Calculated properties

- AuSrAs [P63/mmc]: r2SCAN cell volume V (Z = 2) 148.7 Å³
- AgHg2BSe4 [Pmn21]: HSE06 unit cell volume (Z = 2) 385.8 Å³
- NiW3B3 [Cmcm]: r2SCAN conventional cell volume 287.6 Å³, number of atoms in the cell 28
- Sn2CuLiTe3 [R3m]: HSE06 volume of the unit cell (hexagonal axes) 575.8 Å³, number of formula units Z 3
- V4Sc2KSi8O24 [C2/m]: r2SCAN volume of the conventional unit cell (78 atoms) 951.6 Å³
- HfZrC2 [P4/mmm]: PBE unit cell volume 51.20 Å³, number of formula units Z 1, volume per atom 12.80 Å³
- Ti2Rh6B [Fm-3m]: PBEsol volume of the conventional unit cell (Z = 4) 473.8 Å³
- AuRbO [I4/mmm]: r2SCAN volume of the conventional unit cell 578.0 Å³, number of atoms in the cell 24
- YFeGe2 [Cmcm]: r2SCAN volume of the conventional unit cell (16 atoms) 292.2 Å³
- MoSnTiO7 [P21/m]: r²SCAN+rVV10 cell volume V 247.6 Å³, number of formula units Z 2
- bcc iron: LDA conventional cell volume (2 atoms) 20.79 Å³
- C15H13Cl2CoN5S [P-1]: r²SCAN+rVV10 unit-cell volume 873.9 Å³, number of formula units Z 2